First-principles data

## Si2H2Cl4 (space group P21/c)
r2SCAN+rVV10 results
conventional cell volume (Z = 2): 361.5 Å³

## intermetallic Li3Bi (space group Immm)
BLYP results
unit cell volume (8 atoms): 156.7 Å³
volume per atom: 19.59 Å³

## intermetallic Ru3Cu2 (space group R-3m)
SevenNet-l3i5 (machine-learned potential) results
unit-cell volume (hexagonal axes, 15 atoms): 203.7 Å³

## W2Ru5 (space group R-3m)
DFT-r2SCAN results
cell volume (hexagonal axes): 300.0 Å³
number of formula units Z: 3

## GeSbSe3 (space group R-3)
HSE06+D3(BJ) results
unit cell volume (hexagonal axes): 754.7 Å³
number of formula units Z: 6
volume per atom: 25.16 Å³

## Ca4Zn3HgAs4 (calcium zinc mercury arsenide) (space group P1)
DFT-r2SCAN results
volume of the unit cell: 281.5 Å³
number of atoms in the cell: 12
volume per atom: 23.46 Å³

## Zr2CrWTa4C8 (space group P-1)
DFT-r2SCAN results
unit cell volume: 180.3 Å³
number of formula units Z: 1

## intermetallic Ca3Pd7Bi4 (space group C2/m)
DFT-r2SCAN results
unit-cell volume (Z = 2): 610.1 Å³

## GeTe (space group P63mc)
r2SCAN+rVV10 results
cell volume V: 149.4 Å³
number of formula units Z: 2

## TiMnSb4 (titanium manganese antimonide) (space group I422)
DFT-r2SCAN results
unit-cell volume (12 atoms): 261.5 Å³

## Li2Sb2Se3S (space group Pm)
DFT-PBE results
cell volume: 193.6 Å³
number of formula units Z: 1

## CsKLiAlH6 (space group F-43m)
TPSSh results
volume of the unit cell (Z = 4): 528.7 Å³
volume per atom: 13.22 Å³

## Au5AsS4 (space group P-1)
PET-OMat-S (machine-learned potential) results
remark: doubtful: it relaxed to a cell whose proportions differ from the given one's by over 8%
unit cell volume (10 atoms): 213.8 Å³
volume per atom: 21.38 Å³

## intermetallic MoAu5 (space group P2/m)
MACE-MPA-0 (machine-learned potential) results
unit cell volume: 106.3 Å³
number of formula units Z: 1

## Bi15Po2O16Cl15 (space group P4mm)
HSE06+D3 results
volume of the unit cell (Z = 1): 873.6 Å³
volume per atom: 18.20 Å³

## SrPbHgO2Cl2 (space group Cm)
DFT-r2SCAN results
volume of the unit cell (14 atoms): 308.8 Å³

## ZrS2 (space group C2/m)
DFT (LDA) results
volume of the conventional unit cell: 382.5 Å³
number of atoms in the cell: 18

## Cd2Pb4Sn6Te10SeS (space group P1)
PET-MAD-S 1.6 (machine-learned potential) results
volume of the unit cell: 777.6 Å³
number of formula units Z: 1

## intermetallic AlV4Mo5 (space group P4/mmm)
DFT-PBEsol results
unit cell volume (10 atoms): 142.3 Å³

## V5B12 (vanadium boride) (space group C2/m)
DFT-r2SCAN results
unit cell volume (34 atoms): 263.2 Å³
volume per atom: 7.740 Å³

## Ba2Mg(CO3)2(C2O4) (space group P-1)
PBE0 results
volume of the conventional unit cell (17 atoms): 220.7 Å³
volume per atom: 12.98 Å³

## BaSr3O3 (barium strontium oxide) (space group R3m)
TM results
unit cell volume (hexagonal axes): 580.4 Å³
number of atoms in the cell: 21

## PdSn11S24 (palladium tin sulfide) (space group R-3)
HSE06+D3 results
cell volume V (hexagonal axes, 108 atoms): 2312 Å³

## intermetallic Ca2ZnAl2 (space group C2/m)
DFT-r2SCAN results
conventional cell volume: 482.4 Å³
number of formula units Z: 4